DFT results

Crystal	Symmetry	Method	Remark	Net magnetic moment [μB/formula unit]
CsK2OI	P63/mmc	r2SCAN+rVV10	-	0.00
HgCs₂Te₂	C2/m	PBE	-	0.00
KCsGe₂	P23	r2SCAN	-	0.00
TaVMoS6	P3m1	HSE06+D3(BJ)	another spin order may be lower	1.02
PuTl₂Cl₆	P-3m1	HSE06	another spin order may be lower	4.00
Mn₂Dy₃Si₃	Cmcm	r2SCAN	4f moments left out	0.00
Al₃ZnCo₂	P4/mmm	MVS	other calculations of this phase find no net moment	1.18
NaV4O8	Cm	r2SCAN+U	-	5.00
Ru₂VO₆	C2/c	r2SCAN	another spin order may be lower	1.4
GaNiFeMn	F-43m	PBEsol	-	4.01
AgNi₄Pt₅	P4/mmm	PBEsol	-	3.95
InCuFeTi	F-43m	AM05	not the ground state	1.13
Hf₃ScN₄	R-3m	LDA	-	0.00
CoCuAl2	P4/mmm	PBEsol	-	0.32
Sn₂Ni₄Sm	I4/mcm	HSE06	other calculations of this phase find no net moment	6.11
IrMo₃O₈	R-3	PBE	another spin order may be lower	4.54
InZn₃La₄	R-3m	r2SCAN	-	0.00
CaSr₄	R-3m	r2SCAN	-	0.66
full-Heusler MnCo₂Sb	-	r2SCAN	-	6.0
Zn₃Hg₂GeP₂Se₄	P-4m2	r2SCAN	-	0.00
HgRbF₃	I4/mcm	r2SCAN	-	0.00
Sn₄RhBa	Cmcm	r2SCAN+rVV10	-	0.00
Al₄RuAgCo₄	P2/m	LDA	another spin order may be lower	4.49
VMg₃S₄	P-3m1	r2SCAN+rVV10	the magnetic order is undecided	1.00